Calculated properties

PBEsol predicts that CoZrH2 in Cmmm has a unit cell volume of 135.4 Å³ and a number of formula units Z of 4.

r2SCAN+D3(BJ) predicts that C6H12As2O8 in P-1 has a unit cell volume (Z = 1) of 305.0 Å³ and a volume per atom of 10.89 Å³.

PBEsol gives Ca6Se3S2 in C2/m a unit cell volume (Z = 2) of 570.5 Å³.

LDA gives InAg2Y in I4/mmm a volume of the conventional unit cell of 156.3 Å³ and a number of formula units Z of 2.

SevenNet-0 (machine-learned potential) predicts that CoRh in Pmmn has a cell volume V (4 atoms) of 50.77 Å³.

r2SCAN+D3(BJ)-ATM gives NbTa3Zr2N2 in P4mm a unit cell volume of 122.2 Å³ and a number of formula units Z of 1.

r²SCAN gives ThAl2Ba3O8 in Pc a unit cell volume of 436.8 Å³ and a number of formula units Z of 2.

r²SCAN predicts that CuPd2Zr in I4/mmm has a unit cell volume (Z = 2) of 123.9 Å³ and a volume per atom of 15.49 Å³.

MACE-MPA-0 (machine-learned potential) predicts that TaZrHf2N4 in P3m1 has a cell volume (Z = 1) of 92.00 Å³.

PBE predicts that Hf2InCsO6 in P4/mmm has a unit cell volume (10 atoms) of 142.7 Å³.

rev-vdW-DF2 predicts that WReSe2Te2 in P3m1 has a cell volume V of 276.6 Å³, a number of formula units Z of 2 and a volume per atom of 23.05 Å³.

MACE-MPA-0 (machine-learned potential) predicts that RuGe2 in P4/mmm has a conventional cell volume of 48.57 Å³, a number of atoms in the cell of 3 and a volume per atom of 16.19 Å³.

PET-OMat-S (machine-learned potential) gives Al2Ga3As3Sb2 in R3m a cell volume V (hexagonal axes) of 787.9 Å³, a number of formula units Z of 3 and a volume per atom of 26.26 Å³.

PBEsol+D3 gives CaS3 in Aea2 a cell volume of 335.5 Å³ and a number of formula units Z of 4.

PET-MAD-S 1.6 (machine-learned potential) gives Al2Cu2TeSeS2 in P1 a unit-cell volume of 169.2 Å³ and a number of formula units Z of 1.

PBE predicts that B1 SrO has a cell volume V (Z = 4) of 140.2 Å³.

GFN1-xTB (tight binding) predicts that InB5P6 in Amm2 has a unit cell volume of 421.1 Å³ and a number of atoms in the cell of 24.

rev-vdW-DF2 gives SnWSe4 in P-6m2 a cell volume V (6 atoms) of 138.4 Å³.

r2SCAN+D3(BJ) gives TaSnPt2Se8 in P2/m a conventional cell volume (Z = 1) of 277.6 Å³.

LDA gives gray Se (remark: doubtful: it relaxed to a cell whose proportions differ from the given one's by over 8%) a cell volume (3 atoms) of 71.96 Å³.

MACE-MPA-0 (machine-learned potential) gives Sn4Pd3Co in P-3m1 a cell volume of 158.7 Å³ and a number of atoms in the cell of 8.

r2SCAN+rVV10 predicts that BaAl4 in I4/mmm has a unit cell volume of 234.3 Å³ and a number of formula units Z of 2.

r2SCAN+D3(BJ)-ATM gives Zn2CaCs2S4 in C2/m a volume of the unit cell (Z = 2) of 471.9 Å³.

PBEsol gives GaAl2In5N8 in Cm a unit cell volume of 433.6 Å³ and a number of formula units Z of 2.

PET-OMat-S (machine-learned potential) predicts that CsCP in R3m has a volume of the unit cell (hexagonal axes, Z = 3) of 383.8 Å³.

PBE gives Ga2Al2SiO8 in C2/m a unit cell volume (Z = 2) of 265.6 Å³.

r2SCAN+rVV10 gives Cs2CdSiSe4 in Fddd a volume of the unit cell of 2209 Å³ and a number of formula units Z of 8.

r²SCAN predicts that PdZr2Si2 in Immm has a volume of the unit cell of 169.9 Å³ and a number of atoms in the cell of 10.

PBEsol predicts that SnZrPb2Se6 in Cm has a cell volume (20 atoms) of 622.8 Å³.

r²SCAN gives NbSb2 in C2/m a unit cell volume of 274.6 Å³, a number of atoms in the cell of 12 and a volume per atom of 22.88 Å³.

r²SCAN predicts that CuAu3 in I4/mmm has a unit-cell volume of 129.4 Å³, a number of formula units Z of 2 and a volume per atom of 16.18 Å³.

r2SCAN+D3(BJ) predicts that B1 CdO has a volume of the conventional unit cell of 104.2 Å³, a number of atoms in the cell of 8 and a volume per atom of 13.03 Å³.